Simulation summary

Calculations on In2Se3-oct on SnS2 with r²SCAN+rVV10 yield an interlayer binding energy of 12.2 meV Å⁻², an interfacial distance of 3.46 Å and an interface dipole of 0.0341 eV.
Calculations on the SnS/PbBi₂Te₄ vdW heterojunction with r²SCAN+rVV10 (remark: unreliable, as it has next to no gap) yield an interlayer binding energy of 17.83 meV Å⁻² and an interfacial distance of 3.376 Å.